First-principles data

We ran PET-OMat-S (machine-learned potential) on Fe2SbAsS2 in P21 and found that its unit cell volume (Z = 2) is 187.0 Å³.
When NdFeAuSi3 in P-6m2 is calculated with DFT-PBE, the unit cell volume is 99.03 Å³, the number of formula units Z is 1 and the volume per atom is 16.50 Å³.
We ran DFT-PBEsol on TiGeSi in C2/c and found that its unit cell volume (Z = 4) is 175.7 Å³.
When TlMg15ScSi7O32 in Cm is calculated with r2SCAN0, the unit cell volume is 1077 Å³, the number of atoms in the cell is 112 and the volume per atom is 9.620 Å³.
We ran DFT-PBEsol on Au7CdInGa2 in C2 and found that its unit cell volume is 410.6 Å³ and its number of formula units Z is 2.
We ran DFT (r2SCAN) on YMo2Mn in P21/m and found that its unit cell volume is 636.5 Å³ and its number of formula units Z is 8.
When MnFe2Al3 in P4/mmm is calculated with DFT (r2SCAN), the unit cell volume is 73.10 Å³, the number of formula units Z is 1 and the volume per atom is 12.18 Å³.
We ran GFN1-xTB (tight binding) on In3AlN4 in P-43m and found that its unit cell volume is 127.8 Å³ and its number of atoms in the cell is 8.